DFT results

[PET-MAD-S 1.6+D3(BJ) (machine-learned potential)] In3Ga2AlP6 (P3m1), -2.4% biaxial strain in the (0001) plane: strain energy = 13.54 meV atom⁻¹, average of the two in-plane principal stresses (tension taken as positive) = -4.097 GPa